formula & space group & system & theory & median MFP of heat-carrying phonons [nm] & median velocity of the phonons responsible for heat conduction [km s⁻¹] & median phonon scattering time for heat-carrying modes [ps] \\
\hline
21R-CSi & R3m, No. 160 & absolute temperature 600 K & r²SCAN & 120 & 6.9 & 17 \\